formula	space group	functional	unit cell volume [Å³]	number of formula units Z	volume per atom [Å³]
tetragonal sodium zinc arsenate	#82	r²SCAN	199.4	2	14.24